Computed values

Calculations on KBa2BiO5 (Immm) with r2SCAN meta-GGA yield an energy above the convex hull of 42 meV/atom, an E_coh of 4.43 eV/atom, a mass density of 5.91 g cm⁻³ and a spin-orbit-corrected formation energy per atom of -1.997 eV/atom.
With r2SCAN meta-GGA, we obtain for TaMnCo4 (F-43m) a density of electronic states at ε_F of 0.85 per eV per atom.
Calculations on BaNiSi (Cmce) with r2SCAN meta-GGA yield a shear elastic modulus of 24.1 GPa, an elastic modulus (E) of 63.6 GPa, a Poisson's ratio ν of 0.32, a mass density of 5.10 g cm⁻³, a K of 55.2 GPa and an A^U of 1.8.
With PET-OMat-S (machine-learned potential), we obtain for Mg4NiRh (Cmmm) (-3% biaxial strain in the (010) plane) a strain energy per atom of 12.73 meV/atom and a ⟨σ_∥⟩ (tension positive) of -4.293 GPa.
With r2SCAN meta-GGA, we obtain for SrCa2Cu (P4/mmm) a Sr quadrupolar asymmetry parameter η_Q of 0.00 and a Ca quadrupolar asymmetry parameter η_Q of 0.00.
Calculations on KCl(110) on AgGaTe2(110) with r²SCAN+rVV10 yield a W_sep of 0.393 J m-2, a smallest cross-interface atomic separation of 2.46 angstrom and an interface dipole of -1.64 eV.
With r2SCAN meta-GGA, we obtain for SrSnS2F (P4/nmm) an elastic stiffness constant C11 of 114 GPa, an elastic stiffness constant C13 of 44.6 GPa, an elastic stiffness constant C33 of 50.7 GPa, an elastic stiffness constant C44 of 24.3 GPa and an elastic stiffness constant C66 of 35.3 GPa.
In the lab, Sr2SnS3F2 (orthorhombic) shows a band gap of 3.06 eV. With r²SCAN0, we obtain for Sr2SnS3F2 (Pnma) a computed bandgap energy of 4.3 eV.